First-principles data

| Formula | Space group | Case | Functional | Remark | Result |
|---|---|---|---|---|---|
| Au<sub>4</sub>In | P2<sub>1</sub>/c, No. 14 | - | r2SCAN | - | interband contribution to ε<sub>2</sub> at 0.5 eV 81; interband contribution to ε<sub>2</sub> at 0.75 eV 52; interband contribution to ε<sub>2</sub> at 1 eV 43; interband contribution to ε<sub>2</sub> at 1.25 eV 34; interband contribution to ε<sub>2</sub> at 1.5 eV 24; interband contribution to ε<sub>2</sub> at 2 eV 15 |
| Ta<sub>2</sub>VRh | Ama2, No. 40 | - | r2SCAN | - | DOS at the Fermi level 0.46 per eV per atom |
| ordered NaSn<sub>0.5</sub>Ge<sub>0.5</sub>Cl<sub>3</sub> | R3, No. 146 | uniaxial strain ε = -0.5% along [1-100] | r2SCAN | - | lowest zone-centre optic mode frequency (negative when imaginary) 41.72 cm-1; mean electronic dielectric constant ε<sub>∞</sub> 2.825; static refractive index n(0) averaged over directions 1.681 |
| MoTeSe | R3m, No. 160 | - | r²SCAN+rVV10 | - | stacking period per layer in the parent crystal 6.78 angstrom; shortest interlayer contact 3.87 angstrom |
| NiAu<sub>3</sub>As<sub>8</sub> | R-3, No. 148 | - | r2SCAN | - | Fermi-level DOS including spin-orbit effects 0.42 per eV per atom |
| Na<sub>9</sub>FeMo<sub>6</sub>O<sub>24</sub> | R-3, No. 148 | - | r²SCAN+U | - | hole effective mass in the ab plane 22 mₑ; effective mass of holes in the c direction 14 mₑ |
| Fe<sub>5</sub>NiSi<sub>2</sub> | P-4m2, No. 115 | - | r2SCAN | - | spectral width of the indefinite-permittivity range 0.00 eV; avg. Im ε<sub>inter</sub> for λ from 800 to 2500 nm 17 |
| SrCaMgSi2O7 | P21 | - | HSE06 | - | calculated minimum direct band gap 6.67 eV; calculated band gap with SOC 6.31 eV |
| YScPd2 | P4/mmm | - | r2SCAN | - | abs. cross section per particle volume (small sphere in water, 400–700 nm) 32 μm²/μm³; abs. cross section per particle volume (small sphere in water, 700–1350 nm) 6.9 μm²/μm³ |
| MnGaGe | P4/nmm, No. 129 | - | PBEsol+DMFT | - | largest paramagnetic-state d-shell local moment at long times 1.839 μ_B; max. instantaneous d moment 2.529 μ_B |
| TaAlGe | C2/c, No. 15 | - | r2SCAN | - | modulus of the aluminum nuclear quadrupole coupling e²Qq/h 6.33 MHz; highest nuclear quadrupole resonance frequency of aluminum 1.77 MHz; electric field gradient V<sub>zz</sub> at Ge -13.0 ×10²¹ V/m²; Ge quadrupolar asymmetry parameter η<sub>Q</sub> 0.61; modulus of the germanium nuclear quadrupole coupling e²Qq/h 61.4 MHz; highest nuclear quadrupole resonance frequency of germanium 9.92 MHz |
| TaCo<sub>2</sub>As<sub>3</sub> | P-6m2, No. 187 | - | r²SCAN+rVV10 | the magnetic order is undecided | maximum local magnetic moment 0.37 μ_B; saturation magnetization 0.00 T; magnitude of the spin polarization at the Fermi level 0.00 %; energy by which FM order is favored over the best competing order -2 meV per magnetic atom |
| Ca<sub>2</sub>LaRh<sub>9</sub> | R-3m, No. 166 | - | r2SCAN | - | ρλ along the worst axis 22.3 ×10⁻¹⁶ Ω m² |
| RuWO<sub>4</sub> | I4<sub>1</sub>md, No. 109 | - | HSE12s | - | calculated minimum direct band gap 1.639 eV |
| Rb<sub>4</sub>CuSi<sub>2</sub>O<sub>7</sub>(1-21) surface | P-1, No. 2 | top layer O (out of SiO), then Si (out of SiO) and RbO, from the bulk band edges | HSE06 | - | valence band maximum below the vacuum level 4.9 eV |
| Ca<sub>2</sub>Au<sub>3</sub>InAl<sub>4</sub> | P-4m2, No. 115 | - | r2SCAN | - | L* (CIELAB colour) 80; redness (a*) 2; CIELAB b* 5; C* value in CIELAB color space 5 |